Simulation summary

- AuAg2 (C2/m, No. 12), (001) plane strained biaxially by -1.5%: PBEsol (remark: without LO-TO splitting) highest zone-center phonon 177 cm-1
- ScMo2 (Fd-3m, No. 227): r²SCAN formation energy 0.02 eV/atom
- Ba2Ti3Se8 (C2/m, No. 12): r2SCAN+rVV10 shifted to the HSE06 gap refractive index at long wavelengths 3.15, electronic permittivity 9.90, refractive index at 589 nm 3.12, birefringence at long wavelengths 0.503, birefringence at 589 nm 0.630, onset of direct absorption at 1 per μm 1.13 eV
- Y2NiB4O10 (P2_1/c, No. 14), T/K = 300: r2SCAN+U frequency below which heat is carried (50%) 82 cm-1, frequency below which heat is carried (90%) 221 cm-1
- La5V2O12 (C2, No. 5): r2SCAN+U shifted to the HSE06 gap refractive index at 589 nm (along c) 2.06, refractive index at 589 nm (along b) 2.11, refractive index at 589 nm (perpendicular to the bc plane) 2.21
- Li2B3O4F3 (P2_12_12_1, No. 19): r²SCAN strongest Raman line 768 cm-1, strongest Raman line percent of area 13, strongest Raman line efficiency 4.2 ×10⁻⁹ per cm per sr, total Raman efficiency 33 ×10⁻⁹ per cm per sr, mean electronic permittivity 2.02
- Na2Sr2US6 (C2/m): HSE06 calculated least direct gap 2.34 eV, calculated band gap with spin-orbit coupling 2.14 eV, calculated least direct gap with spin-orbit coupling 2.16 eV
- RbK2VSe4 (I-42m, No. 121): r2SCAN+rVV10 field gradient Vzz (Rb) -6.53 ×10²¹ V/m², field gradient's asymmetry (Rb) 0.00, quadrupole coupling size (Rb) 21.1 MHz, highest NQR line (Rb) 10.5 MHz, field gradient Vzz (K) -2.90 ×10²¹ V/m², field gradient's asymmetry (K) 0.16
- PdCu2Be6 (R-3m, No. 166), neutral point defect V_Be: r2SCAN+rVV10 change of the net moment by a vacancy 0.00 μB
- Rb2NaMnO4 (P2_1/m, No. 11), T/K = 300: r2SCAN+U frequency below which heat is carried (50%) 39 cm-1, frequency below which heat is carried (90%) 247 cm-1
- P (elemental phosphorus) (P-3m1, No. 164): r2SCAN+rVV10 rms displacement at 298 K (P, c) 0.159 Å, rms displacement at 298 K (P, perpendicular to c) 0.090 Å
- InPaSe3 (Cmcm, No. 63): r2SCAN+rVV10 calculated band gap 0.99 eV
- SnZn4S5 (Imm2): HSE06 volume 22.1 Å³/atom
- tetragonal HgCdTe2(100) [zincblende (110)]/tetragonal Ba2ZrS4(001) interface: r2SCAN+rVV10 work of separation 0.32 J/m², shortest distance across 2.59 Å, interface dipole 1.15 eV
- V3Fe (Fm-3m): r²SCAN magnetic moment 0.17 μB/atom
- Ba2MgMoO6 (Fm-3m, No. 225): r²SCAN vibrational free energy (50 K) 60 meV/atom, vibrational free energy (100 K) 58 meV/atom, vibrational free energy (200 K) 47 meV/atom, vibrational free energy (298 K) 29 meV/atom, vibrational free energy (600 K) -65 meV/atom, vibrational free energy (1000 K) -246 meV/atom
- Bi2CdO6 (P321, No. 150): r²SCAN mean Bader charge (Bi) 2.61 e, mean Bader charge (Cd) 1.42 e, mean Bader charge (O) -1.11 e
- Sc4TiSb5 (I4/mmm, No. 139): r²SCAN calculated band gap 0.00 eV
- CsP2AtO8 (C2/m, No. 12): r²SCAN electron effective mass 1.10 m_e
- CaSc5 (Cm, No. 8): r²SCAN elastic constant (C44) 26.8 GPa, elastic constant (C55) 33.0 GPa, elastic constant (C66) 29.2 GPa, elastic constant (C15) -7.4 GPa, elastic constant (C25) 7.9 GPa, elastic constant (C35) 6.7 GPa
- KV10S16 (P2/c, No. 13): r²SCAN mean Bader charge (K) 0.86 e, mean Bader charge (V) 1.51 e, mean Bader charge (S) -1.00 e
- cubic HfIr3(100)/cubic LaP(100) interface: r2SCAN+rVV10 shortest distance across 2.35 Å, interface dipole 1.71 eV
- Sc2HfSe4 (Cmmm): r²SCAN interband ε2 (0.5 eV) 5.9, interband ε2 (0.75 eV) 3.2, interband ε2 (1 eV) 7.5, interband ε2 (1.25 eV) 5.6, interband ε2 (1.5 eV) 3.2, interband ε2 (2 eV) 1.4
- NiTiTeO6 (P-31c): HSE06 sizes of the largest moments within atomic spheres (Ni) 1.77 μB